DFT results

| crystal | symmetry | method | remark | result |
|---|---|---|---|---|
| Mn8Co3NiAl4 | P-43m | DFT (r2SCAN) | another spin order may be lower | net magnetic moment 30.96 μB/formula unit |
| ZnNiO3 | R-3 | DFT (r2SCAN) | - | total spin moment 0.00 μB per formula unit |
| CaPtMnSi2 | I-4m2 | optB88-vdW | another spin order may be lower | magnetic moment 1.27 μB per formula unit |
| HfFePtAl | F-43m | DFT (r2SCAN) | other calculations of this phase find no net moment | magnetic moment 1.01 μB per formula unit |
| Zr2TcAl3 | P63/mmc | DFT (r2SCAN) | - | magnetic moment 0.00 μB per formula unit |
| AlB2-type CrB2 | P6/mmm | r2SCAN+rVV10 | other calculations of this phase find no net moment | magnetic moment 2.01 μB/formula unit |
| SmLaRh2Pt2 | Imm2 | DFT (r2SCAN) | another spin order may be lower | magnetic moment 5.64 μB/formula unit |
| Zr3Nb2N6 | C2/m | DFT (r2SCAN) | - | magnetic moment 0.00 μB/formula unit |
| ZnMnTeO6 | P312 | r2SCAN+U | - | net magnetic moment 0.00 μB per formula unit |
| CsZnGa6 | R-3m | DFT (r2SCAN) | - | magnetic moment 0.00 μB per formula unit |
| Sr3Sc2O5Cl2 | I4/mmm | r2SCAN+rVV10 | - | total magnetic moment per formula unit 0.00 μB |
| InSbO3 | Pnma | HSE06+D3 | - | total magnetic moment per formula unit 0.00 μB |
| Mn2AlGa | P4/mmm | v2-sregTM | other calculations of this phase find no net moment | magnetic moment per formula unit 3.73 μB |
| Hf2MnCo3 | R-3m | WC | - | magnetic moment 2.48 μB per formula unit |
| HFeOSe | Pm | revTPSS | - | total magnetic moment 0.26 μB per formula unit |
| Cu2ZnGeTe3S | Cm | r2SCAN+rVV10 | - | magnetic moment 0.00 μB/formula unit |